DFT results

Compound	Symmetry	Theory	Result
cubic Sc₂RuHg	Fm3̄m	r²SCAN	cell volume (Z = 4) 297.6 Å³
Ni2Sn	Fd-3m	HSE06	cell volume 328.4 Å³; number of atoms in the cell 24
orthorhombic SnSi₂	Imm2	PBE	cell volume (Z = 4) 301.4 Å³
MgPtSn2	I4/mmm	r²SCAN	cell volume (8 atoms) 189.0 Å³
TaSTe	R3m	r2SCAN+D3(BJ)	cell volume (hexagonal axes) 208.5 Å³; number of formula units Z 3; volume per atom 23.17 Å³
monoclinic TaSbO₅	C2/c	r2SCAN+rVV10	cell volume 338.2 Å³; number of formula units Z 4
ZnBr2	P3121	r²SCAN	cell volume (Z = 3) 275.8 Å³
tetragonal CrPt₂Zn	P4/mmm	BEEF-vdW	cell volume 58.96 Å³; number of formula units Z 1